Computed values

r2SCAN+U+rVV10 run on F11OV3 (P-1) finished: electron effective mass parallel to the layers = 11 m_e, density of states effective mass for electrons = 10 m_e, electron effective density of states (Nc) at 300 K = 8.1e+20 cm⁻³, energy offset of the next same-spin conduction band = 0.03 eV, opposite-spin CB edge relative to the overall CB minimum = 0.09 eV, m_h* = 8.5 m_e